First-principles data

crystal	symmetry	functional	remark	result
Pb3Si5	Cm	PBEsol	-	conventional cell volume (Z = 2) 426.0 Å³; volume per atom 26.63 Å³
CdCu₇O₈	P3m1	r2SCAN	-	conventional cell volume (Z = 1) 187.7 Å³
ZnCd₄S₄Te	I4̄	HSE06	-	conventional cell volume (20 atoms) 517.6 Å³; volume per atom 25.88 Å³
Bi₅As₄S	Immm	PET-OMat-S (machine-learned potential)	-	conventional cell volume 543.5 Å³; number of atoms in the cell 20
Zr₆Ti₃VAg₂	I4mm	PBEsol	-	conventional cell volume 458.8 Å³; number of formula units Z 2; volume per atom 19.12 Å³
SrPbTi₂S₆	P2₁/m	r2SCAN	-	conventional cell volume 429.4 Å³; number of formula units Z 2
CoPd3	P63/mmc	PBEsol	-	conventional cell volume 110.1 Å³; number of atoms in the cell 8; volume per atom 13.77 Å³
Ba₄GeAs	P4/mmm	HSE06	-	conventional cell volume 250.8 Å³; number of formula units Z 1
Ru₆Ir	P3̄m1	SevenNet-0 (machine-learned potential)	-	conventional cell volume 197.1 Å³; number of atoms in the cell 14; volume per atom 14.08 Å³
ordered GeS₀.₂₅Se₀.₇₅	P4/mmm	SevenNet-l3i5 (machine-learned potential)	-	conventional cell volume (8 atoms) 178.5 Å³
Ag	Fm-3m	PW91	-	conventional cell volume (4 atoms) 72.29 Å³
CdMn₄Se₅	Cmcm	r²SCAN+rVV10	-	conventional cell volume 811.2 Å³; number of formula units Z 4; volume per atom 20.28 Å³
Sr₂NiCuGe₄	Amm2	r2SCAN	-	conventional cell volume 323.4 Å³; number of atoms in the cell 16
Cu₃AuAg₂Zn₈	Pm	r2SCAN	doubtful: the cell's symmetry or starting geometry may have kept it from a lower structure	conventional cell volume (14 atoms) 208.8 Å³
LiTiPdAl	F4̄3m	MS2	doubtful: the cell isn't fully relaxed	conventional cell volume (Z = 4) 229.0 Å³
Li₅NbSi₂O₉·H₂O	P1	r2SCAN	-	conventional cell volume (20 atoms) 188.0 Å³
φ-AgIn2	I4/mcm	mBEEF	-	conventional cell volume 266.9 Å³; number of atoms in the cell 12; volume per atom 22.24 Å³
Fe₆Ge₁₆Si₃	R3̄m	r2SCAN	-	conventional cell volume (hexagonal axes) 1400 Å³; number of atoms in the cell 75
CsUNbO₆	P2₁/c	r2SCAN	-	conventional cell volume (36 atoms) 685.1 Å³; volume per atom 19.03 Å³
Tl₂SeSO₄F₂	Pm	SevenNet-0 (machine-learned potential)	-	conventional cell volume (Z = 1) 218.0 Å³; volume per atom 21.80 Å³
zinc metasilicate	R3m	MACE-MPA-0+D3(BJ) (machine-learned potential)	-	conventional cell volume (hexagonal axes) 143.9 Å³; number of formula units Z 3; volume per atom 9.592 Å³
Mg₄YPt₅	P4/mmm	MACE-MPA-0 (machine-learned potential)	-	conventional cell volume (Z = 1) 169.8 Å³
K₂HgSnAs₂	Ibam	HSEsol	-	conventional cell volume 725.3 Å³; number of formula units Z 4
B20 iron germanide	-	r²SCAN+D4	-	conventional cell volume (Z = 4) 101.4 Å³